According to hybrid DFT (HSE06), beta-HfMo2O8 (C2/c) (+1% (001) biaxial strain) has a calculated min. direct gap of 4.450 eV.

At the GLLB-SC level, PCl2 (P-1) shows a calculated min. direct gap of 3.995 eV.

According to HISS, rhombohedral In3Al4P7 (R3m) (uniaxially strained by +3.6% along [1-100]) has a calculated min. direct gap of 2.726 eV.

At the hybrid DFT (HSE06) level, orthorhombic Ag2SiSe3 (Cmc21) shows a calculated min. direct gap of 1.850 eV and a directional harmonic mean hole mass ⟨1/mh*⟩⁻¹ of 0.699 m_e.

At the B3LYP level, tetragonal TlS (I4/mcm) (lattice parameters set to TlSe values) shows a calculated min. direct gap of 2.132 eV. Experimentally, TlS (TlS II, α-NaFeO2 type, R-3m) has an optical gap of 1.0 eV (298 K, high-pressure phase retained at ambient pressure, uncertainty 0.1 eV, optical absorption).

According to MS-B86bl, trigonal SrGe2Se3 (P-3m1) has a calculated min. direct gap of 1.010 eV.

According to revM11, tetragonal Cd2SiTe4 (I-42m) (lattice parameters set to Mg2SiTe4 values) has a calculated min. direct gap of 6.355 eV.

According to DFT (r2SCAN), rhombohedral YRbO2 (R-3m) has a calculated min. direct gap of 1.499 eV.

At the hybrid DFT (HSE06) level, rhombohedral ZnSiO3 (R3m) shows a calculated min. direct gap of 4.445 eV.

According to M11, monoclinic Ba2Ge2AsP3 (C2) (uniaxially strained by +1.6% along [001]) has a calculated min. direct gap of 5.082 eV.

At the hybrid DFT (HSE06) level, tetragonal Ba3Sc2Cu2O5Te2 (I4/mmm) shows a calculated min. direct gap of 2.317 eV.

According to hybrid DFT (HSE06), Ba4SbTe2Cl (I4/mmm) has a calculated min. direct gap of 1.240 eV.

According to WC, In2Al2P3As (R3m) has a calculated min. direct gap of 0.872 eV.

At the hybrid DFT (HSE06) level, monoclinic Ra2SrCaBr8 (C2/m) (+3% strain along the [010] axis, no transverse cell relaxation) shows a calculated min. direct gap of 5.189 eV, an E_strain of 3.355 meV/atom and a uniaxial stress σ (positive in tension) of 0.947 GPa.

At the hybrid DFT (HSE06) level, LiYTe2 (I41/amd) shows a calculated min. direct gap of 1.590 eV.

At the DFT (LDA) level, monoclinic In6P4SbAs (Cm) (-3% (010) biaxial strain) (remark: doubtful: the gap is so narrow that the bands may be crossed or inverted) shows a calculated min. direct gap of 0.084 eV.

According to M05, spinel MgIn2O4 has a calculated min. direct gap of 4.609 eV.

According to hybrid DFT (HSE06), the (100) surface of SrCaZnAs2 (Cmc21) (8.5 Å film) has a calculated min. direct gap of 1.113 eV.

According to rVV10, Hf4TiS6Se4 (P3m1) (+1% uniaxial strain along [1-100], other dimensions held) has a calculated min. direct gap of 0.319 eV.

According to hybrid DFT (HSE06), rhombohedral Pb4CdSTe4 (R-3m) (at 8 GPa) has a calculated min. direct gap of 0.793 eV.

According to hybrid DFT (HSE06), Cs2Mg2KTlTe4 (Cm) (+3% shear strain between [100] and [010]) has a calculated min. direct gap of 2.542 eV, a directional harmonic mean hole mass ⟨1/mh*⟩⁻¹ of 0.740 m_e, an E_strain of 1.388 meV/atom and a tangential stress of 0.346 GPa.

At the hybrid DFT (HSE06) level, monoclinic Rb2Al2BiAsH2 (Pm) (uniaxially strained by -2.4% along [010]) shows a calculated min. direct gap of 1.953 eV, an E_strain of 2.744 meV/atom and a uniaxial stress σ (positive in tension) of -1.448 GPa.

According to GW (G0W0@HSE06), tetragonal CdZn4O5 (I-4m2) has a calculated min. direct gap of 2.273 eV.

According to hybrid DFT (HSE06), orthorhombic SrPdPt2O6 (Cmmm) (+3% (100) biaxial strain) (remark: doubtful) has a calculated min. direct gap of 1.408 eV.